6H-ZnS / DFT-PBE / volume of the unit cell (12 atoms): 242.0 Å³